La4CoIn12 (Im-3m); DFT (r2SCAN); net magnetization 0.0 Bohr magnetons per atom
zirconium pentatelluride (Cmcm); SCAN+rVV10; atomic volume 34 Å^3/atom
Ga2SbSe4 (P4/nnc); r²SCAN+rVV10; stiffness coefficient c11 54.5 GPa; stiffness coefficient c12 3.5 GPa; stiffness coefficient c13 11.2 GPa; stiffness coefficient c33 90.9 GPa; stiffness coefficient c44 19.6 GPa; stiffness coefficient c66 16.3 GPa
ScTiSn (P4/nmm); DFT (r2SCAN); modulus of rigidity 41.7 GPa; Young modulus 108 GPa; ν 0.29; crystallographic density D_x 5.41 g/cm^3; modulus of hydrostatic compression 87.3 GPa; universal elastic anisotropy (A_U) 3.0
ordered Sn0.7Si0.3 (R3m); PET-OMAD-S (machine-learned potential) (remark: without LO-TO splitting); maximum zone-center phonon frequency (no LO-TO splitting) 427 cm-1
W4Mo4Cr(001) slab (Fmmm), 13.2 Å film; DFT (r2SCAN); work function Φ 4.7 eV
cubic SrSe(100)/rhombohedral ScAlCO(01-12) interface; r²SCAN+rVV10; work of separation (WoS) 0.47 J m⁻²; minimum distance across the interface d_min 2.55 Å; interface dipole -0.54 eV
Ta2AlC MAX phase (P63/mmc); DFT (r2SCAN); electronic DOS in a window of about ±0.4 eV centered on the Fermi energy 0.302 states/eV per atom
bcc Ta(110)/tetragonal Ga2AsP(100) [zincblende (110)] interface; r²SCAN+rVV10; minimum distance across the interface d_min 2.51 Å; interface dipole 0.46 eV
antifluorite dilithium telluride, -0.5% biaxial strain in the (001) plane; r²SCAN+D3(BJ); strain energy per atom 0.199 meV per atom; average in-plane stress (σ_xx + σ_yy)/2 (tensile > 0) -0.287 GPa
NbNiSi (Imma); DFT (r2SCAN); λ_e-ph 0.243; average distance an electron travels between collisions at 300 K 6.587 nm
TiCoGe (P-62m); DFT (r2SCAN); B_0 170 GPa